Task: estimate the r2SCAN+rVV10 result for Rb2O2 (Immm).
Answer: formation energy from the elements -1.19 eV/atom
Experimentally, Rb2O2 (Immm) has a formation enthalpy of -472 kJ/mol (298 K).